Simulation summary

* CaIrAl in Pnma: r²SCAN formation energy per atom -0.73 eV/atom
* Hf2Zr2FeCoNi2 in Amm2, superlattice, 2/2 stacking: r²SCAN formation energy per atom -0.26 eV/atom
* Th2ZrO6 in P-3m1: r²SCAN formation energy per atom -4.03 eV/atom
* Rb2TlPa3Se8 in Cm: r2SCAN+rVV10 formation energy per atom -1.42 eV/atom
* Er2Y5Pd2Te2 in Imm2: r²SCAN formation energy per atom -0.95 eV/atom
* Sc7Rh2S2 in Imm2: r²SCAN formation energy per atom -1.16 eV/atom
* zirconium pentatelluride in Cmcm: SevenNet-l3i5 (machine-learned potential) (remark: doubtful: it includes the strain energy of another functional's geometry) formation energy per atom -0.51 eV/atom
* (H3O)ReO4 in P-1: r2SCAN+rVV10 formation energy per atom -1.38 eV/atom
* Ba2InAlSe5 in Cmc21: r2SCAN+rVV10 formation energy per atom -1.58 eV/atom
* ordered WS1.5Se0.5 in Imm2: LDA (remark: doubtful: it includes the strain energy of another functional's geometry) formation energy per atom -0.68 eV/atom
* ZrIr in Pm-3m: PBEsol formation energy per atom -0.76 eV/atom
* ordered Ta0.5Nb0.5WP2 in P-6m2: r²SCAN formation energy per atom -0.74 eV/atom
* Bi6OsO12 in P-1: r²SCAN formation energy per atom -1.25 eV/atom
* spinel Sn3N4 in Fd-3m: r2SCANh formation energy per atom 0.10 eV/atom
* ordered Mg0.2Zn0.4Hg0.4Te in Imm2: LDA formation energy per atom -0.37 eV/atom
* ordered Ta0.5Nb0.5Ru in P4/mmm: r²SCAN formation energy per atom -0.33 eV/atom